Simulation summary

DFT (r2SCAN) run on intermetallic Nb6RhGa in Pm-3 finished: conventional cell volume (8 atoms) = 136.8 Å³, volume per atom = 17.10 Å³
DFT (r2SCAN) run on Ga2CN in P-4m2 finished: conventional cell volume (Z = 1) = 47.72 Å³
rigid-ion Morse (force field) run on Sr3Ni2O5 (strontium nickel oxide) in Cmmm (remark: doubtful: it relaxed to a cell whose proportions differ from the given one's by over 8%) finished: conventional cell volume (Z = 2) = 281.0 Å³
DFT (PBEsol) run on gamma-Y2Si2O7 finished: conventional cell volume (22 atoms) = 282.1 Å³, volume per atom = 12.82 Å³
DFT (PBE) run on CsCuNiSe2 (cesium copper nickel selenide) in I-4m2 finished: conventional cell volume = 243.2 Å³, number of atoms in the cell = 10
DFT (r2SCAN) run on K2NiF6 (potassium nickel fluoride) in Fm-3m finished: conventional cell volume (36 atoms) = 519.5 Å³
DFT (r2SCAN) run on Zr2Sn2C (zirconium tin carbide) in P-3m1 finished: conventional cell volume (Z = 1) = 100.9 Å³
DFT (r2SCAN) run on intermetallic NbMo3 in Immm finished: conventional cell volume (8 atoms) = 129.0 Å³
PET-OMat-S (machine-learned potential) run on CaMnSSe in R3m (remark: not the ground state) finished: conventional cell volume (hexagonal axes, 12 atoms) = 260.3 Å³
PET-MAD-S 1.6 (machine-learned potential) run on Na4TlF4Br in C2/m finished: conventional cell volume (Z = 2) = 328.0 Å³
DFT (r2SCAN) run on LaHg3Si (lanthanum mercury silicide) in Fmm2 finished: conventional cell volume (20 atoms) = 473.3 Å³
DFT (PBEsol) run on Ag2InAlS2Se2 in P1 finished: conventional cell volume = 190.6 Å³, number of formula units Z = 1
DFT (r2SCAN) run on Gd2PdP2 (gadolinium palladium phosphide) in P6_3/mmc finished: conventional cell volume (Z = 2) = 210.9 Å³
DFT (r2SCAN) run on NaCuFe2Te4 (sodium copper iron telluride) in Cm finished: conventional cell volume = 482.6 Å³, number of formula units Z = 2, volume per atom = 30.16 Å³
r²SCAN+U+rVV10 run on Mg2MnBr6 (magnesium manganese bromide) in P-31m finished: conventional cell volume = 239.6 Å³, number of formula units Z = 1
PBE+D3(BJ) run on VSn2S2Se4 in C2/m finished: conventional cell volume (Z = 2) = 404.4 Å³
MS2 run on TaAs (tantalum arsenide) in I4_1md finished: conventional cell volume (8 atoms) = 136.1 Å³
HSEsol+SOC run on BaCuSn in P63/mmc finished: conventional cell volume (6 atoms) = 177.2 Å³
r²SCANh run on BiSc15Mo8O48 (bismuth scandium molybdenum oxide) in Fmm2 finished: conventional cell volume (288 atoms) = 3387 Å³
HSE06+D3 run on HfZr3Se8 in R-3m finished: conventional cell volume (hexagonal axes) = 957.0 Å³, number of formula units Z = 3
DFT (PBEsol) run on intermetallic ZrAgInSn in Pmmm finished: conventional cell volume = 81.46 Å³, number of formula units Z = 1, volume per atom = 20.37 Å³
DFT (r2SCAN) run on Ba2SrTeO6 in R-3 finished: conventional cell volume (hexagonal axes, Z = 3) = 477.3 Å³
DFT (r2SCAN) run on Sc3AlC2OF2 in P63mc finished: conventional cell volume = 216.0 Å³, number of atoms in the cell = 18
DFT (r2SCAN) run on AuSbS2 in C2/c finished: conventional cell volume = 874.9 Å³, number of formula units Z = 8